Computed values

formula & space group & theory & result \\
\hline
LaYSc$_{2}$O$_{6}$ & #164 & DFT-PBEsol & unit cell volume (Z = 1) 140.2 Å³; volume per atom 14.02 Å³ \\
tellurium (Te) & #221 & PBE+D3(BJ) & cell volume V 31.32 Å³; number of atoms in the cell 1 \\
Sr$_{2}$BiI & #166 & r2SCAN+rVV10 & volume of the unit cell (hexagonal axes, 12 atoms) 483.2 Å³; volume per atom 40.27 Å³ \\
Ga$_{6}$AlIn$_{5}$As$_{3}$Sb$_{9}$ & #8 & DFT-PBEsol & unit cell volume (48 atoms) 1416 Å³ \\
Rb2Pt3Se4 & Fmmm & DFT-HSE06 & unit cell volume 1028 Å³; number of atoms in the cell 36 \\
Mg3Al2Si3O12 & Ia-3d & AM05 & conventional cell volume (160 atoms) 1518 Å³ \\
Y$_{3}$Sn & #194 & DFT-PBE & unit-cell volume (8 atoms) 228.1 Å³ \\
SrCaMn$_{4}$P$_{4}$ & #65 & DFT-PBEsol & volume of the unit cell 310.4 Å³; number of atoms in the cell 20 \\
SiH2Br2 & C2/c & HSE06+D3 & conventional cell volume (Z = 8) 995.0 Å³ \\
ordered Sn$_{0.4}$Si$_{0.6}$ & #44 & DFT-PBEsol & cell volume 506.1 Å³; number of atoms in the cell 20; volume per atom 25.31 Å³ \\
NaBaSrO6I & R3 & DFT-PBEsol & volume of the unit cell (hexagonal axes) 531.7 Å³; number of formula units Z 3 \\
Hg$_{3}$MoO$_{4}$ & #13 & r2SCAN+rVV10 & unit cell volume (Z = 2) 316.3 Å³ \\
BaHfWO$_{6}$ & #149 & PBE0 & cell volume V (9 atoms) 142.4 Å³ \\
Ti$_{4}$CN$_{3}$ & #12 & DFT-PBEsol & unit cell volume (Z = 2) 151.2 Å³ \\
YLuSbBi & #160 & DFT-PBE & conventional cell volume (hexagonal axes, 12 atoms) 359.0 Å³ \\
Sb$_{3}$AsTe$_{6}$ & #160 & r2SCAN+D4 & unit-cell volume (hexagonal axes, 30 atoms) 956.4 Å³ \\
alpha-stannous sulfide & #62 & r2SCAN+rVV10 & unit cell volume (Z = 4) 196.5 Å³; volume per atom 24.56 Å³ \\
(NH4)2(H3PO4)(SO4) & Pc & r2SCAN+rVV10 & unit cell volume 401.1 Å³; number of formula units Z 2 \\
AgNbO3 & Pm-3m & DFT-PBEsol & volume of the conventional unit cell (Z = 1) 61.51 Å³; volume per atom 12.30 Å³ \\
scandium(III) phosphate (ScPO$_{4}$) & #63 & DFT-r2SCAN & unit cell volume 283.3 Å³; number of atoms in the cell 24; volume per atom 11.80 Å³ \\
Pb$_{2}$S$_{3}$ & #148 & r2SCAN+rVV10 & cell volume (hexagonal axes, Z = 6) 805.1 Å³; volume per atom 26.84 Å³ \\
Bi$_{4}$O$_{3}$(BO$_{3}$)$_{2}$ & #14 & r2SCAN+D3 & volume of the conventional unit cell (60 atoms) 807.0 Å³ \\
Na$_{2}$Cd$_{12}$S$_{15}$ & #1 & r2SCAN+rVV10 & cell volume V 705.9 Å³; number of formula units Z 1; volume per atom 24.34 Å³ \\
Ni$_{3}$Co$_{4}$Al & #123 & MACE-MPA-0 (machine-learned potential) & cell volume 89.54 Å³; number of formula units Z 1 \\